DFT results

[r²SCAN+rVV10] Ca3BiP in Pm-3m: volume of the conventional unit cell (5 atoms) = 156.2 Å³